Computed values

formula, symmetry, method, result
Al4Ni2CoIr, Pmmm, GGA-PBEsol, unit cell volume 97.19 Å³; number of atoms in the cell 8
Cu7Ag, P2/m, PET-OMat-S (machine-learned potential), unit cell volume (8 atoms) 100.9 Å³
PdCl2, Pnnm, r2SCAN meta-GGA, unit cell volume (Z = 2) 156.0 Å³
Cs2SnCl4I2, I4/mmm, BLYP, unit cell volume (18 atoms) 774.7 Å³